Simulation summary

| Crystal | Symmetry | Method | Fermi-level density of states [per eV per atom] |
|---|---|---|---|
| rhombohedral Rb4U3PuSe8 | R-3m | r²SCAN+rVV10 | 0.19 |
| monoclinic Cu2AlSe2S | Cc | r²SCAN | 0.53 |
| orthorhombic Th2OsSi3 | Fmmm | r²SCAN | 0.52 |
| monoclinic SrNiIn | C2/m | r²SCAN | 0.53 |
| monoclinic Sc2Pt2In3Ga | Cm | r²SCAN | 0.38 |
| Gd2Co3Ge5 | C2/c | r²SCAN | 0.32 |
| orthorhombic Ta6W5Rh | Immm | r²SCAN | 0.45 |
| ZrTa2N4 | Cmcm | r²SCAN | 0.43 |